## SrMg2Zn2 in C2/m
r²SCAN results
energy above hull: 28 meV/atom
cohesive energy: 1.78 eV/atom
states at Fermi level: 0.61 per eV per atom
unenhanced Sommerfeld coefficient: 7.20 mJ/(mol K²)
density: 3.54 g/cm³

## Sc5Sn2Sb2 in Cmce, #64
r²SCAN results
energy above hull: 0.0 meV/atom
cohesive energy: 4.45 eV/atom
states at Fermi level: 0.57 per eV per atom
unenhanced Sommerfeld coefficient: 12.15 mJ/(mol K²)
density: 5.44 g/cm³
formation energy with spin-orbit coupling: -0.918 eV/atom

## Ti6GeTe2 in P-62m, #189
r²SCAN results
energy above hull: 52 meV/atom
cohesive energy: 4.62 eV/atom
states at Fermi level: 0.71 per eV per atom
unenhanced Sommerfeld coefficient: 15.03 mJ/(mol K²)
density: 6.31 g/cm³
formation energy with spin-orbit coupling: -0.560 eV/atom

## Ca4LaIn5 in P4/mmm
r²SCAN results
energy above hull: 10 meV/atom
cohesive energy: 3.02 eV/atom
states at Fermi level: 0.49 per eV per atom
unenhanced Sommerfeld coefficient: 11.5 mJ/(mol K²)
density: 5.03 g/cm³